compound & symmetry & functional & result \\
\hline
RuO2 (ruthenia) & P4_2/mnm, #136 & GFN1-xTB (tight binding) & unit cell volume (Z = 2) 63.32 Å³ \\
Sn2GeSi & P3m1, #156 & PBEsol & unit-cell volume 110.4 Å³; number of formula units Z 1; volume per atom 27.61 Å³ \\
La2Pt2Mg & C2/m, #12 & SG4 & volume of the conventional unit cell (10 atoms) 230.0 Å³ \\
Cs2AlH5 & P4/mmm, #123 & LDA & unit-cell volume 144.7 Å³; number of atoms in the cell 8; volume per atom 18.09 Å³ \\
Li5PS & P4/mmm, #123 & r2SCAN & cell volume V 98.03 Å³; number of formula units Z 1 \\
InAlB2Sb4 & Pmm2, #25 & PBEsol & unit cell volume 193.9 Å³; number of formula units Z 1 \\
Au & Im-3m & r2SCAN & unit cell volume (2 atoms) 35.26 Å³ \\
NaLiTe2 & P3m1 & WC & unit-cell volume 227.3 Å³; number of formula units Z 2 \\
NaTlCr2O4 & C2/m, #12 & PBE & unit-cell volume (Z = 8) 795.5 Å³; volume per atom 12.43 Å³ \\
VCu4Zn5 & P4/mmm, #123 & r2SCAN & unit cell volume (Z = 1) 127.4 Å³; volume per atom 12.74 Å³ \\
Ba4ZrO6 & R-3c, #167 & r2SCAN0 & volume of the unit cell (hexagonal axes) 1199 Å³; number of atoms in the cell 66 \\
TaNb4 & C2/m, #12 & r2SCAN & volume of the conventional unit cell 180.3 Å³; number of formula units Z 2; volume per atom 18.03 Å³ \\
Ba4Sb3 & I-43d, #220 & r2SCAN & unit cell volume 1164 Å³; number of formula units Z 4 \\
Y2AuZnSi2 & P-6m2, #187 & PBEsol & unit cell volume 118.2 Å³; number of formula units Z 1 \\
NaPbSb & P6_3mc, #186 & r2SCAN & unit cell volume 194.8 Å³; number of atoms in the cell 6; volume per atom 32.47 Å³ \\
Ba2Au3Ga4Ge & P-4m2, #115 & r2SCAN & unit cell volume 227.4 Å³; number of atoms in the cell 10 \\